DFT results

## InPtPdZr (F-43m)
r²SCAN results
interband ε2 (3 eV): 10
interband ε2 (5 eV): 12

## Ni15Co2Sc2 (R-3m)
r²SCAN results
site moments (Sc): -0.18 μB
site moments (Co): 1.98 μB

## Mg2Ni12Si7 (P-6)
r²SCAN results
permittivity at 633 nm (ε1): -3.5
permittivity at 633 nm (ε2): 19

## Zn2Cu4La (I4/mmm)
r²SCAN results
mean Bader basin volume (La): 19.9 Å³
mean Bader basin volume (Cu): 14.8 Å³
mean Bader basin volume (Zn): 14.1 Å³

## alpha-zirconium diiodide
HSE06 + spin-orbit coupling results
undoped carriers of each sign (600 K): 4.9e+17 per cm³
undoped carriers of each sign (900 K): 7.9e+18 per cm³

## MgSeO3·2H2O (P21/c), at T = 300 K
r²SCAN results
cubic forces at classical thermal displacements percent of harmonic: 19

## TlHF2 (R-3m)
GLLB-SC results
calculated smallest direct gap: 7.878 eV

## Ni3Ge4(001) slab (C2/m), 14.0 Å thick film
PET-OMat-S (machine-learned potential) results
surface energy: 1.09 J/m²

## NpP2S6 (P42/m)
r2SCAN+rVV10 results
electron density of states mass: 5.9 m_e
effective density of conduction states at 300 K: 3.6e+20 per cm³
distance to the next conduction band of its spin: 0.06 eV
hole mass: 3.1 m_e
hole density of states mass: 3.0 m_e
effective density of valence states at 300 K: 1.3e+20 per cm³

## melilite-type Be2Gd2GeO7
r²SCAN results
field gradient Vzz (Gd): -23.4 ×10²¹ V/m²
field gradient's asymmetry (Gd): 0.01
quadrupole coupling size (Gd): 718 MHz
highest NQR line (Gd): 359 MHz
field gradient Vzz (Be): -0.45 ×10²¹ V/m²
field gradient's asymmetry (Be): 0.65

## WS2(0001) with a LaS(100) overlayer
r2SCAN+rVV10 results
remark: this method failed a lab check: work of separation
work of separation: 0.717 J/m²

## RuTiBiO6 (P312)
r2SCAN and HSE06 results
elastic constant (C11): 274 GPa
elastic constant (C12): 125 GPa
elastic constant (C13): 105 GPa
elastic constant (C33): 169 GPa
elastic constant (C44): 74.3 GPa
elastic constant (C15): 21.4 GPa

## ZrSc3O6 (P21/m)
r²SCAN results
elastic constant (C44): 104 GPa
elastic constant (C55): 104 GPa
elastic constant (C66): 62.1 GPa
elastic constant (C15): 0.4 GPa
elastic constant (C25): -1.4 GPa
elastic constant (C35): -11.7 GPa

## InCmBr6 (C2)
HSE06 results
calculated band gap: 3.56 eV

## GaPbF7 (P21)
HSE06 results
calculated least direct gap: 3.29 eV

## Ni4GaSi (Pmc21)
r²SCAN results
elastic constant (C44): 53.5 GPa
elastic constant (C55): 95.4 GPa
elastic constant (C66): 96.2 GPa